Calculated properties

r²SCAN+rVV10 run on VYCsS₄ [P2₁/m] finished: 5p orbital population per Cs atom (occupied states) = 6.0, cesium 5p band centre (filled states only, valence band top at zero) = -8.83 eV, 4d orbital population per Y atom (occupied states) = 1.7, 3d orbital population per V atom (occupied states) = 3.7, vanadium 3d band centre (filled states only, valence band top at zero) = -3.10 eV, 3p orbital population per S atom (occupied states) = 4.7
hybrid DFT (HSE06) run on C₁₆H₁₆N₆O₁₂ [P-1] finished: calculated bandgap energy = 3.42 eV
DFT (r2SCAN) run on Ir₃Fe [Pm-3m] finished: K0 = 306 GPa
optB88-vdW run on Ga₂In₂BAs₅ [I-4m2], (100) surface, 7.9 Å thin film finished: conduction band minimum below the vacuum level = 4.28 eV
r²SCAN+rVV10 run on Fd-3m ZnGa2O4(111) on R3m ZrCl2(0001) finished: interfacial work of separation = 0.515 J/m², minimum interfacial distance = 2.32 Å, interface dipole barrier = 0.962 eV
DFT (r2SCAN) run on TaPbRbO₄ [P2₁/m] finished: volume = 22.2 Å^3/atom
DFT (r2SCAN) run on Co₈MoCr [P4/m] (remark: doubtful) finished: lowest ω_opt(Γ) (< 0 if imaginary) = 140.9 cm-1
DFT (r2SCAN) run on wurtzite-derived Mg₂SbN₃ [Cmc2₁] (remark: signs depend on the cell's orientation) finished: piezoelectric coefficient e15 = -0.31 C m⁻², piezoelectric coefficient e24 = -0.28 C m⁻², piezoelectric coefficient e31 = -0.53 C m⁻², piezoelectric coefficient e32 = -0.58 C m⁻², piezoelectric coefficient e33 = 1.39 C m⁻²
r²SCAN+U run on Cu₂PbCaF₈ [I-4] finished: 2p orbital population per F atom (occupied states) = 5.7, fluorine 2p band centre (filled states only, valence band top at zero) = -2.86 eV
r²SCAN+rVV10 run on RhPdTe₆ [R-3] finished: DOS at EF with SOC = 0.54 per eV per atom
DFT (r2SCAN) run on RuB2-type OsB₂, (001) surface, terminated by Os over 2 B finished: directionally averaged tensile surface stress = 1.9 N/m
G0W0+BSE run on wolframite-type ScTaO4 [P2/c] finished: binding energy E_bind of the lowest momentum-direct exciton = 0.686 eV, spectral position of the lowest-energy bright exciton = 5.945 eV, RI at 589 nm (incl. excitons) = 2.202
r²SCAN with HSE06 band edges run on Zr2N2Se [P63/mmc], Dy on Zr's site, in the growth that favours it most finished: formation energy at the VBM for charge state 0 = 1.22 eV, formation energy at the VBM for charge state -1 = 1.24 eV
r²SCAN + SOC run on GeSb2Se4 [R-3m] (remark: The undoped crystal's own electrons and holes change the coefficient by 10 μV/K or more up to 10¹⁹ per cm³ at 600 K and up to 10¹⁹ at 900 K, and the second set's often at heavier doping and lower temperature too. Those values hang on the gap, and on giving electrons and holes the same relaxation time. r2SCAN usually makes a gap too narrow. HSE06 gives these bands a gap of 0.30 eV) finished: undoped Seebeck coefficient at 300 K in the density-of-states scattering model = -36 uV/K, undoped Seebeck coefficient at 600 K in the density-of-states scattering model = -29 uV/K, undoped Seebeck coefficient at 900 K in the density-of-states scattering model = -40 uV/K
HISS run on Ni₂Ge [P6₃/mmc], Pd replacing Ni (11-fold site), 1 in every 24 substituted finished: density of states N(E) averaged over approximately EF ± 0.4 eV = 0.354 states/eV per atom
DFT (r2SCAN) run on Ta5VMo6 [Immm] finished: optical absorption per unit volume of a small spherical particle in water between 400 and 700 nm = 13 μm²/μm³, optical absorption per unit volume of a small spherical particle in water between 700 and 1350 nm = 4.2 μm²/μm³